- t-zirconia, point defect Li_{Zr}, at the defect's most favorable μ limit: r²SCAN with HSE06 band edges formation energy with Fermi level at valence band top (charge +2) 2.01 eV, formation energy with Fermi level at valence band top (charge +1) 3.57 eV, formation energy with Fermi level at valence band top (charge 0) 4.64 eV, formation energy with Fermi level at valence band top (charge -1) 5.80 eV, formation energy with Fermi level at valence band top (charge -2) 8.02 eV, formation energy with Fermi level at valence band top (charge -3) 9.19 eV
- BaGaAs (P3m1): DFT-HSE06 calculated band gap 0.47 eV